First-principles data

DFT (PBE) gives monoclinic InAlSb₂ (Cm) a unit cell volume (8 atoms) of 208.3 Å³.

PET-OMat-S (machine-learned potential) gives marcasite-type ruthenium diantimonide (Pnnm) a volume of the unit cell (Z = 2) of 130.9 Å³.

DFT (PBE) predicts that α-gallium oxide (R3̄c) has a unit cell volume (hexagonal axes, Z = 6) of 306.6 Å³.

MACE-MPA-0 (machine-learned potential) gives CsBaSrO6I (R3) a unit cell volume (hexagonal axes) of 582.1 Å³ and a number of atoms in the cell of 30.

r2SCAN meta-GGA predicts that monoclinic Hf₅Zr₃N₄ (Cm) has a cell volume V of 380.0 Å³, a number of formula units Z of 2 and a volume per atom of 15.83 Å³.

DFT (PBEsol) predicts that PdFePt5 (Cm) has a conventional cell volume of 203.7 Å³, a number of formula units Z of 2 and a volume per atom of 14.55 Å³.

PET-OMAD-S (machine-learned potential) predicts that matlockite (PbFCl) (P4/nmm) has a unit cell volume (Z = 2) of 119.1 Å³.

PET-MAD-S 1.6 (machine-learned potential) gives monoclinic SnGe (Cm) a unit cell volume of 220.7 Å³ and a number of formula units Z of 4.

DFT (PBE) gives cubic perovskite cesium calcium bromide (Pm3̄m) a cell volume V of 192.3 Å³ and a number of atoms in the cell of 5.

r2SCAN meta-GGA predicts that tetragonal Ba₂Au₃Zn₄In (P4̄m2) has a unit cell volume (10 atoms) of 232.0 Å³.

r2SCAN+rVV10 predicts that MgO (P4/mmm) has a volume of the conventional unit cell of 30.59 Å³, a number of formula units Z of 1 and a volume per atom of 15.29 Å³.

SevenNet-0 (machine-learned potential) predicts that orthorhombic Mo₂RhCo (Pmmn) has a unit cell volume (Z = 2) of 112.0 Å³ and a volume per atom of 14.00 Å³.

r2SCAN meta-GGA predicts that hexagonal TaC (tantalum carbide) (P6̄2m) has a volume of the unit cell (6 atoms) of 72.69 Å³.

r2SCAN meta-GGA predicts that rhombohedral KIr₂O₃(OH) (R3̄m) has a volume of the unit cell (hexagonal axes, Z = 6) of 639.4 Å³ and a volume per atom of 13.32 Å³.

PET-OMAD-S (machine-learned potential) predicts that hexagonal hafnium diboride has a unit cell volume of 29.27 Å³ and a number of atoms in the cell of 3.

r2SCAN meta-GGA gives hexagonal YNi₂In (P6₃/mmc) a cell volume V of 140.9 Å³ and a number of formula units Z of 2.

r2SCAN meta-GGA predicts that rhombohedral SrPH (R3m) has a cell volume V (hexagonal axes, Z = 3) of 188.6 Å³.

DFT (PBEsol) predicts that monoclinic RhCo (C2/m) has a unit cell volume of 97.35 Å³ and a number of formula units Z of 4.

r2SCAN+rVV10 predicts that Cs2CuBr5 (I4mm) has a cell volume V (Z = 2) of 567.4 Å³.

r2SCAN meta-GGA predicts that orthorhombic Ir₄ZnAl₃ (Pmmm) has a conventional cell volume (Z = 1) of 107.3 Å³.

optB88-vdW predicts that rhombohedral Al₂AsSb (R3m) has a unit cell volume (hexagonal axes, 12 atoms) of 322.4 Å³.

MACE-MPA-0 (machine-learned potential) predicts that trigonal Al₂Ni (P3̄m1) has a unit-cell volume of 41.47 Å³ and a number of atoms in the cell of 3.

DFT (PBEsol) gives hexagonal SiGe (P6̄m2) a volume of the unit cell (8 atoms) of 169.8 Å³.

r2SCAN meta-GGA gives tetragonal Mg₂HgZnSe₄ (I4̄2m) a unit cell volume (16 atoms) of 416.0 Å³.

vdW-DF-cx predicts that NaNO2 (Imm2) has a volume of the conventional unit cell (Z = 2) of 109.5 Å³.

DFT (PBEsol) gives monoclinic NbV₂In₃ (C2/m) a cell volume V of 210.2 Å³ and a number of atoms in the cell of 12.

r2SCAN+D3(BJ) gives orthorhombic AgC₄P₃ (Ima2) a unit cell volume of 638.7 Å³ and a number of atoms in the cell of 32.

r2SCAN+rVV10 predicts that monoclinic PdCr₂Se₄ (C2/m) has a cell volume (Z = 2) of 270.3 Å³.

r2SCAN meta-GGA gives monoclinic PtTe₅ (P2/m) a unit cell volume of 180.9 Å³ and a number of formula units Z of 1.

r2SCAN meta-GGA predicts that rhombohedral Y₈ZnHf₇N₁₆ (R3̄m) has a conventional cell volume (hexagonal axes) of 1235 Å³, a number of formula units Z of 3 and a volume per atom of 12.86 Å³.

HSE06 hybrid DFT gives La4Au2Zn3Ag3 (Fmm2) a unit cell volume of 1155 Å³ and a number of atoms in the cell of 48.

AM05 gives tetragonal SnIn₂GeN₄ (I4̄2m) a unit cell volume of 246.7 Å³ and a number of formula units Z of 2.